Calculated properties

r2SCAN predicts that MnZnAs (P21/m) has a unit cell volume (6 atoms) of 97.62 Å³.

r²SCAN+rVV10 predicts that zinc-blende InAs has a unit cell volume of 225.0 Å³ and a number of atoms in the cell of 8.

r²SCAN+rVV10 predicts that tetragonal Rb3Sb2OCl10 (I4/mmm) has a unit cell volume (Z = 2) of 916.5 Å³.

PBEsol predicts that monoclinic ordered Si0.5Ge0.125Sn0.375 (Cm) has a unit cell volume of 405.2 Å³, a number of atoms in the cell of 16 and a volume per atom of 25.32 Å³.

r²SCAN+SOC predicts that elpasolite Cs2NaLuF6 has a unit cell volume (40 atoms) of 721.1 Å³.

r²SCAN+rVV10 gives Sr2AgCl6 (P21/c) a unit cell volume (18 atoms) of 454.7 Å³ and a volume per atom of 25.26 Å³.

HSE06 predicts that orthorhombic calcium hafnium oxide (CaHfO3) (Ima2) has a unit cell volume (Z = 4) of 259.8 Å³.

r2SCAN gives Lu2Co2Al (Immm) a unit cell volume (10 atoms) of 174.6 Å³ and a volume per atom of 17.46 Å³.

PBEsol gives tetragonal La3Ni2N3P2 (I4/mmm) a unit cell volume of 301.9 Å³ and a number of formula units Z of 2.

LDA predicts that triclinic InSn intermetallic (P-1) has a unit cell volume (2 atoms) of 50.81 Å³.

SevenNet-0 (machine-learned potential) predicts that monoclinic yttrium oxide (Y4O) (C2/c) has a unit cell volume of 603.1 Å³ and a number of atoms in the cell of 20.

r2SCAN predicts that KLiAgSbS4 (P-421m) has a unit cell volume of 395.4 Å³ and a number of formula units Z of 2.

HSE06+D3 gives C3H12GaN (R3m) a unit cell volume (hexagonal axes, Z = 3) of 476.3 Å³ and a volume per atom of 9.340 Å³.

r2SCAN gives orthorhombic Zr3W2 intermetallic (Fmmm) a unit cell volume of 396.0 Å³ and a number of formula units Z of 4.

PBEsol predicts that monoclinic Sc2InGa4AlAs8 (Pm) has a unit cell volume of 396.5 Å³ and a number of formula units Z of 1.

PET-OMat-S (machine-learned potential) gives Mg6STe5 (Cm) a unit cell volume of 775.7 Å³ and a number of atoms in the cell of 24.

LDA gives Sr2InSi (Amm2) a unit cell volume (8 atoms) of 239.0 Å³.

r2SCAN predicts that rhombohedral ZrTa(PO4)3 (R3c) has a unit cell volume (hexagonal axes, Z = 6) of 1511 Å³ and a volume per atom of 14.81 Å³.

WC gives rhombohedral beryllium zinc selenide (BeZnSe2) (R3m) a unit cell volume (hexagonal axes, 12 atoms) of 235.7 Å³.

BLYP gives trigonal InGa2AsSb2 (P3m1) a unit cell volume of 193.5 Å³, a number of atoms in the cell of 6 and a volume per atom of 32.25 Å³.

r2SCAN gives orthorhombic sodium holmium fluoride (Na2HoF5) (C222) a unit cell volume of 451.5 Å³ and a number of formula units Z of 4.

PBE predicts that tetragonal Na2H(OH) (P42/m) has a unit cell volume of 286.8 Å³ and a number of atoms in the cell of 20.

HSE06 gives tetragonal BaAg2SiSe4 (I-42m) a unit cell volume (Z = 2) of 423.7 Å³.

r2SCAN gives monoclinic Ba4PdAu intermetallic (C2/c) a unit cell volume of 1143 Å³, a number of atoms in the cell of 24 and a volume per atom of 47.63 Å³.

HSE06 gives trigonal BaYPd2Ga2 intermetallic (P-3m1) a unit cell volume of 142.2 Å³ and a number of atoms in the cell of 6.

SevenNet-0 (machine-learned potential) gives rock-salt CrC a unit cell volume of 68.58 Å³ and a number of atoms in the cell of 8.

r²SCAN+rVV10 gives trigonal Ba6Pt2Au intermetallic (P-31m) a unit cell volume of 413.7 Å³ and a number of atoms in the cell of 9.

SevenNet-l3i5+D3(BJ) (machine-learned potential) predicts that monoclinic Cu2ZnGeS2Te2 (C2) has a unit cell volume of 356.0 Å³ and a number of atoms in the cell of 16.

LDA predicts that cubic Si3Sb4 (Fd-3m) has a unit cell volume of 1413 Å³, a number of formula units Z of 8 and a volume per atom of 25.22 Å³.

PBEsol predicts that tetragonal V2Fe3Al intermetallic (P4/mmm) has a unit cell volume (6 atoms) of 68.06 Å³.

HSE06 predicts that rhombohedral scandium tin nitride (Sc3Sn2N4) (R-3m) has a unit cell volume (hexagonal axes) of 457.7 Å³ and a number of atoms in the cell of 27.

PET-OMat-S (machine-learned potential) gives rhombohedral Pb3ZnSSe3 (R3m) a unit cell volume (hexagonal axes) of 786.9 Å³ and a number of formula units Z of 3.